DFT results

PBEsol run on TaW4Ir5 (#123), neutral tungsten-site vacancy (site 2 of 2), simulation box of 40 atoms finished: electronic density of states near the Fermi level (within about 0.4 eV) = 0.616 states/eV per atom
r2SCAN run on CaNiC2 (#38) finished: E_form = -0.3 eV atom⁻¹
r2SCAN run on Rh4AlSi3 (R3) finished: elastic tensor component C11 = 344 GPa, elastic tensor component C12 = 172 GPa, elastic tensor component C13 = 154 GPa, elastic tensor component C33 = 311 GPa, elastic tensor component C44 = 85.2 GPa, elastic tensor component C14 = -10.0 GPa
r2SCAN run on Mg4Pt2AlSi (#187) finished: bulk modulus B0 = 103 GPa
r2SCAN run on ordered Mg0.5Zn0.5 (#51) finished: width of the hyperbolic frequency range = 0.00 eV, average interband ε₂ between 800 and 2500 nm = 61
r²SCAN+rVV10 run on Cs2Rh2NpS6 (#12) finished: electron effective mass mn* (density of states) = 4.6 m_0, Nc at 300 K = 2.4e+20 per cm³, separation between the lowest conduction band and the next one of the same spin = 0.00 eV, hole mass = 5.4 m_0, mh* (DOS) = 4.7 m_0, effective density of states in the valence band at 300 K = 2.6e+20 per cm³
r2SCAN run on hexagonal Ni3N finished: 3d orbital population per Ni atom (occupied states) = 8.7, DOS-weighted average of E − EF over occupied Ni 3d states = -2.05 eV, 2p orbital population per N atom (occupied states) = 4.2, DOS-weighted average of E − EF over occupied N 2p states = -7.34 eV
r²SCAN shifted to the HSE06 gap run on SnF4 (#88) finished: absorption threshold for vertical transitions at α = 1 μm⁻¹ = 5.80 eV, theoretical absorption onset relative to the band gap = 0.06 eV, absorption threshold for vertical transitions at α = 10 μm⁻¹ = 6.50 eV, direct absorption coefficient at 589 nm = 0.00 per μm, ideal solar cell efficiency for a 0.5 μm thick absorber with direct absorption only = 0.0 %
r2SCAN run on ZnSnGe2O6 (#15) finished: energy above the convex hull = 106 meV/atom, cohesive energy (E_coh) = 4.57 eV atom⁻¹, ρ = 4.82 g cm⁻³, formation energy E_f calculated with spin–orbit coupling (SOC) = -1.610 eV atom⁻¹
r²SCAN with HSE06 band edges run on wurtzite ZnO, scandium at the zinc position (remark: further charges may be stable) finished: donor ionization energy (+/0) = 0.03 eV
RPA+ on r²SCAN's orbitals run on Al2O3, Cr migration by the interstitial mechanism, corundum, charge +3, unpaired electrons: 3 (remark: 1 of the search's elastic bands or relaxations gave no result, which could hide a lower path; this method missed its lab check) finished: diffusion barrier along [0 0 1] = 3.43 eV
PBEsol+DMFT run on Ti2Co6B(111) slab (#225), slab thickness = 4.2 Å finished: max. long-lived d moment (PM state) = 0.567 Bohr magnetons, largest instantaneous d-shell magnetic moment = 1.610 Bohr magnetons, quasiparticle mass enhancement = 1.929
r2SCAN run on Mg3Al14O24 (#8) finished: E_form = -3.3 eV atom⁻¹
r²SCAN+U run on MnInMoF6 (#163) finished: ⟨μ_spin(Mn)⟩ including induced moments = 5 Bohr magnetons, ⟨μ_spin(Mo)⟩ including induced moments = 3 Bohr magnetons
r2SCAN run on Mg2TiGeN4 (Pmn21) finished: electron effective mass mn* (density of states) = 1.6 m_0, Nc at 300 K = 5.3e+19 per cm³, energy difference between the first and second conduction bands = 0.39 eV, hole mass = 1.7 m_0, mh* (DOS) = 2.8 m_0, effective density of states in the valence band at 300 K = 1.1e+20 per cm³
r2SCAN run on RuRh3Pt12 (#123) finished: dNN(Pt–Pt) = 2.75 angstrom, first-neighbor distance r(Ru–Pt) = 2.75 angstrom, first-neighbor distance r(Rh–Pt) = 2.76 angstrom
r²SCAN+rVV10 run on CsLi2Cd2Cl7 (#139) finished: me* = 0.51 m_0
r2SCAN run on Sm2Fe2O3Se2 (I4/mmm) (remark: 4f levels left out) finished: energy above the convex hull = 57 meV/atom, ρ = 6.94 g cm⁻³, total moment (4f moments not included) = 0.00 μB per formula unit
r²SCAN+rVV10 run on HgGeTe (#156) finished: θD from the mean sound velocity = 142.4 K
r2SCAN run on La3Ru2Ga4 (C2/m) finished: theoretical band gap = 0.0 eV
r2SCAN run on Sr3MoN4(110) slab (#15), terminated by a half-occupied layer of N, with N beneath, from the bulk band edges finished: surface electron affinity χ = 2.2 eV
LDA run on Mo2CoNi (#139) finished: average volume per atom = 12 Å3/atom
r2SCAN run on Sr8MgAu2 (C2/m) finished: Fermi-level density of states g(EF) in the presence of SOC = 0.88 per eV per atom
r2SCAN run on Ti6IrTe2 (#189) finished: bulk modulus B0 = 134 GPa